Calculated properties

## Fe3O2F4 [C2]
HSE06 hybrid DFT results
calculated band gap: 1.3 eV

## AlCl6I [#4], Al vacancy defect
r²SCAN+rVV10 with HSE06 band edges results
zero-phonon line (ZPL) for electron capture at q = 0: 2.12 eV
dFC (electron capture, initial charge state 0): 0.27 eV
mean energy of the phonons coupled to electron capture by a center of charge 0: 30 meV
lower-bound Huang-Rhys factor for capture of an electron by the defect with charge 0: 8.8
classical barrier for nonradiative electron capture in the 0 charge state: 3.22 eV
photoluminescence peak energy for radiative recombination of a conduction-band electron with the defect in charge state 0: 1.86 eV

## ordered Sr0.5Ca1.5Si [#26]
r2SCAN meta-GGA results
modulus of elasticity in shear: 24.0 GPa
elastic modulus (E): 59.5 GPa
Poisson's ratio (μ): 0.24
mass per unit volume: 2.52 g/cm^3
modulus of hydrostatic compression: 38.0 GPa
elastic anisotropy (universal index): 0.18

## orthorhombic gallium(III) selenide
r²SCAN+rVV10 results
mass per unit volume: 5.04 g/cm^3
formation energy ΔEcp relative to the most competing phases: 7 meV atom⁻¹
atomization energy per atom: 3.51 eV/atom
observed: Ga2Se3 (phase not stated): cohesive energy = 3.37 eV per atom (heats of formation)